Calculated properties

We ran PBE on As2Cd4S (No. 156) and found that its cell volume (Z = 1) is 212.1 Å³ and its volume per atom is 30.30 Å³.
We ran SevenNet-l3i5+D3(BJ) (machine-learned potential) on ordered Cs0.5Rb1.5Te (No. 115) and found that its conventional cell volume is 313.5 Å³, its number of atoms in the cell is 6 and its volume per atom is 52.26 Å³.
When Ge7Si9 (P1) is calculated with r2SCAN, the unit cell volume (32 atoms) is 678.4 Å³.
When Ca2Sb (No. 139) is calculated with r2SCAN, the unit cell volume is 379.3 Å³ and the number of formula units Z is 4.
We ran BLYP on BiBrSr2 (No. 166) and found that its unit cell volume (hexagonal axes) is 497.5 Å³ and its number of atoms in the cell is 12.
We ran r2SCAN on Li3Np2ScSe6 (No. 12) and found that its cell volume is 562.3 Å³ and its number of atoms in the cell is 24.
We ran PBEsol on CaO4Pu (No. 166) and found that its unit-cell volume (hexagonal axes) is 220.5 Å³ and its number of formula units Z is 3.
We ran LDA on Ga2S3Se2 (No. 12) and found that its conventional cell volume (14 atoms) is 296.9 Å³.